First-principles data

Task: estimate the DFT-r2SCAN result for RaP₂O₆ [#162].
Answer: lowest optical-branch frequency at the BZ center (negative for an imaginary mode) 89.25 1/cm, average ε_∞ 3.118, n_avg (long-wavelength limit, mean over directions) 1.766 and double refraction (n_e − n_o) 0.009

Task: estimate the DFT-r2SCAN result for Rh₅HfCa₂Si₂ [#127].
Answer: width of the hyperbolic region 0.00 eV and average interband dielectric loss factor ε″ over the 800–2500 nm band 29

Task: estimate the r2SCAN+rVV10 result for C₈H₂Ag₅N₅O₉ [#2].
Answer: hull distance 784 meV atom⁻¹, cohesive energy (E_coh) 4.46 eV atom⁻¹ and ρ 4.10 g/cm3

Task: estimate the r2SCAN+rVV10 result for C₇H₇LaN₂O₈ [#2].
Answer: hull distance 149 meV atom⁻¹, cohesive energy (E_coh) 5.30 eV atom⁻¹ and ρ 2.49 g/cm3

Q: What does DD-RSH-CAM give for F on S's site in α-SnS [Pnma] (remark: further charges may be stable)?
A: The transition level ε(+/0) measured from the VBM is 1.08 eV and the transition level ε(+/0) measured down from the CBM is 0.00 eV.

Q: What does DFT-r2SCAN give for WSc₂O₆ [#136]?
A: The hull distance is 9 meV atom⁻¹, the cohesive energy (E_coh) is 6.87 eV atom⁻¹, the ρ is 5.82 g/cm3 and the DFT+SOC formation energy is -3.193 eV atom⁻¹.

Task: estimate the r2SCAN+rVV10 and r2SCAN result for Sr2MgBi2 [Cmc21].
Answer: frequency of the most intense Raman mode 69 1/cm, percentage of the total Raman spectral area in the strongest line 24, Raman efficiency dS/dΩ of the most intense line 2000 ×10⁻⁹ per cm per sr, summed Raman efficiency ΣS_i (all peaks) 8300 ×10⁻⁹ per cm per sr and mean ε_∞ 9.94

Q: What does r2SCAN+U give for Cu₇BiO₁₂ [#204]?
A: The maximum local moment m_max is 0.86 Bohr magnetons and the saturation magnetization is 0.00 T.

Task: estimate the DFT-r2SCAN result for the (001) surface plane of TiHf₂N₃ [#139].
Answer: workfunction 2.15 eV

Task: estimate the DFT-r2SCAN result for Pd6GaGe [I-42m].
Answer: worst-axis ρ_0λ 26.5 ×10⁻¹⁶ Ω m²

Task: estimate the DFT-r2SCAN result for Nb2CrRu [Fm-3m].
Answer: DOS near E_F (about ±0.2 eV) 0.404 states/eV per atom, Hill shear modulus 97.36 GPa, E_Hill 257.3 GPa, C11 451.3 GPa, C12 134.5 GPa and C44 69.52 GPa

Q: What does r2SCAN+rVV10 with HSE06 band edges give for the point defect Al_Hf in HfTl₂Se₃ [#11] (at the allowed chemical potentials that minimize its formation energy)?
A: The formation energy at the VBM for charge state 0 is 0.66 eV and the formation energy at the VBM for charge state -1 is 0.67 eV.

Q: What does r2SCAN+rVV10 give for the SnSe₂/In2Se3-tet vdW heterojunction (remark: unreliable, as it has next to no gap)?
A: The areal binding energy is 12.0 meV/Å^2, the interlayer spacing is 3.51 angstrom and the interface dipole is 0.0628 eV.

Q: What does AM05 give for Mn₄ZrHf [#216] ([110] axis strained by +1%, remaining dimensions unchanged)?
A: The total magnetic moment per atom is 0.47 μ_B/atom.

Q: What does PET-OMat-S (machine-learned potential) give for Al₄Ru₅Hf [#123] (at 5 GPa)?
A: The volume is 14.0 Å^3/atom.

Q: What does r2SCAN+rVV10 give for Al₀.₇Ta₀.₂₁La₀.₀₉O₁.₇₁ glass (remark: a learned potential made the glass)?
A: The mass density is 4.998 g/cm3, the elastic modulus is 141.122 GPa, the mean cation coordination number is 5.168, the mean bond length is 1.950 angstrom and the ΔE_f is -3.245 eV atom⁻¹.

Task: estimate the r2SCAN+rVV10 result for Fm-3m Pt(100) on P4/nmm BiOBr(001) (remark: this method failed a lab check: work of separation).
Answer: W_sep 0.687 J/m2

Task: estimate the DFT-PBEsol result for Ni4LiCu [P2/m].
Answer: total magnetic moment per atom 0.26 μ_B/atom

Q: What does r2SCAN's bands fitted to HSE06's (with spin-orbit coupling) give for Cd₂TeS [#160]?
A: The E_g of the adopted band structure in HSE06 with spin-orbit interaction is 0.63 eV.

Q: What does DFT-r2SCAN give for ZnAgRb₂F₆ [#139]?
A: The hull distance is 11 meV atom⁻¹, the cohesive energy (E_coh) is 3.54 eV atom⁻¹ and the ρ is 4.93 g/cm3.

Q: What does DFT-r2SCAN give for Nb₃MgO₈ [#8] (remark: has imaginary modes)?
A: The most negative phonon frequency is -78 1/cm.

Task: estimate the DFT-r2SCAN result for Cu3Ga4Se8 [P-4].
Answer: elastic shear modulus 25.2 GPa, Young's modulus E 65.6 GPa, Poisson's ratio (μ) 0.30, ρ 5.39 g/cm3, B 55.5 GPa and universal anisotropy index A^U 0.85

Q: What does DFT-r2SCAN give for Ir₁₂TiHf₃ [#123]?
A: The Hf 5d projected DOS at the Fermi level (states/eV per Hf atom) is 0.26, the Ti 3d projected DOS at the Fermi level (states/eV per Ti atom) is 0.41 and the Ir 5d projected DOS at the Fermi level (states/eV per Ir atom) is 0.67.

Q: What does r2SCAN+rVV10 give for Np₃CrK₃S₈ [#166]?
A: The average Bader charge of K is 0.81 e, the average Bader charge of Cr is 1.41 e, the average Bader charge of Np is 1.94 e and the average Bader charge of S is -1.21 e.